Computed values

At the r2SCAN level, PaSi2 [P6/mmm] shows a worst-axis resistivity scaling figure of merit ρ_0 × λ of 15.5 ×10⁻¹⁶ Ω m².

According to HISS, manganese incorporated on the nickel sublattice (Mn_Ni) in Cu3Au-type Ni₃In (4.17% Mn substitution) (remark: doubtful: the run may have ended in a false, metastable or unconverged electronic or spin state) has a density of states within about 0.4 eV of the Fermi energy of 0.302 states/eV per atom, a degree of spin polarisation around E_F of -18.25 % and a total magnetization of the cell of 11.53 μ_B.

According to r2SCAN, Mg₁₄AgSn [No. 123] has a bulk modulus K of 43 GPa.

At the r2SCAN + spin-orbit coupling level, Y₄SnTe₄ [No. 12] (remark: The undoped crystal's own electrons and holes change the coefficient by 10 μV/K or more up to 10²⁰ per cm³ at 300 K, up to 10²⁰ at 600 K and up to 10²⁰ at 900 K, and the second set's often at heavier doping and lower temperature too. Those values, of which some even have their sign reversed, hang on the overlap, and on giving electrons and holes the same relaxation time. r2SCAN can close a real gap. HSE06 gives these bands no gap) shows a Seebeck coefficient at zero doping and T = 300 K of -33 μV K⁻¹, a Seebeck coefficient at zero doping and T = 600 K of -46 μV K⁻¹ and a Seebeck coefficient at zero doping and T = 900 K of -51 μV K⁻¹.

At the r2SCAN level, the Pd₈ZnIn₂ (110) surface [No. 12] (7.8 Å thick film) shows an average nearest-neighbor distance of 2.643 Å, a separation of the film's two opposite outermost atomic planes of 7.103 Å and a minimum interatomic distance of 2.559 Å.

According to r2SCAN, La2Sc2CSb2 [I4/mmm] (remark: metallic, and in good metals electrons carry most of the heat) has a B/G ratio of 1.66, a v_l of 4.75 km/s, a shear-wave speed c_s of 2.75 km/s, a v_m of 3.05 km/s, a Θ_D of 311 K and a minimal lattice thermal conductivity (k_min) of 0.67 W/m-K.

According to r2SCAN, Ta₂CoSi₂ [No. 127] has a formation energy of -0.4 eV/atom.

At the r2SCAN+U+rVV10 level, CsPb₂VBr₈ [No. 2] shows a first-neighbor distance r(V–Br) of 2.53 Å, a first-neighbor distance r(Pb–Br) of 2.90 Å and a first-neighbor distance r(Cs–Br) of 3.59 Å.

According to r2SCAN, Li4La3Ge4 [Immm] has a partial DOS of La 5d states at E_F per eV and La atom of 0.39, a partial DOS of La 4f states at E_F per eV and La atom of 0.063, a partial DOS of Ge 4s states at E_F per eV and Ge atom of 0.008 and a partial DOS of Ge 4p states at E_F per eV and Ge atom of 0.38.

According to r2SCAN, the CaIn₅O₈ (110) surface [No. 216] (terminated by a half-occupied layer of O, with a half-occupied layer of In, a half-occupied layer of O and CaIn₃O₄ beneath) has a work function of 4.3 eV.

According to r2SCAN+U, MgMn₂SnO₆ [No. 146] has a calculated band gap E_g of 0.8 eV.

According to mBEEF, Ti₃MoAl₂ [No. 123] has a density of states within about 0.2 eV of the Fermi energy of 0.566 states/eV per atom.

According to r2SCAN+rVV10, Td-NbIrTe₄ [No. 31] has a G of 20.1 GPa, a tensile modulus of 51.6 GPa, a negative ratio of transverse to axial strain of 0.28, a D_calc of 8.28 g cm⁻³, a bulk modulus B of 33.2 GPa and an elastic anisotropy index Aᵁ of 4.3.

According to r2SCAN, LaInOSe₂ [No. 129] has a valence-band separation E_v1 − E_v2 of 0.00 eV.

According to r2SCAN+rVV10 shifted to the HSE06 gap, C₂₄H₂₀I₂N₄O₁₀ [No. 2] has a calculated absorption onset relative to the band gap of 0.02 eV, a direct absorption edge (α = 10 μm⁻¹) of 3.43 eV, a 589 nm absorption coefficient due to k-conserving transitions of 0.00 per μm and an ideal solar cell efficiency for a 0.5 μm thick absorber with direct absorption only of 14.9 %.

At the r2SCAN level, Ga3N2As [P3m1] shows a length of lattice vector a of 3.441 Å, a lattice parameter c of 17.16 Å, a D_calc of 5.891 g cm⁻³, an average nearest-neighbor distance of 2.048 Å, a distance from arsenic to the closest atom in its first coordination shell of 2.297 Å and a maximum first-shell As–neighbour separation r_max of 2.466 Å.